r2SCAN run on Y2FeB10 (yttrium iron boride) in Pbam finished: average volume per atom = 10 Å³/atom
revTPSS run on Zr2TaNbGe2 (zirconium tantalum niobium germanide) in P-4m2 finished: average volume per atom = 18 Å³/atom
HSE06 run on LuScCu2O2Se2 in P4mm, at 10 GPa finished: average volume per atom = 14 Å³/atom
GFN1-xTB (tight binding) run on SnSi7 (tin silicide) in P-4m2 finished: average volume per atom = 23 Å³/atom
PBEsol run on CsNa2F3 (cesium sodium fluoride) in Immm finished: average volume per atom = 17 Å³/atom
r²SCAN+U+rVV10 run on V(BF4)2 in C2/m finished: average volume per atom = 11 Å³/atom
r²SCAN+rVV10 run on BaBi2S4 (barium bismuth sulfide) in Cmcm finished: average volume per atom = 27 Å³/atom
r2SCAN run on intermetallic Sc6Ga2Sn in Immm finished: average volume per atom = 22 Å³/atom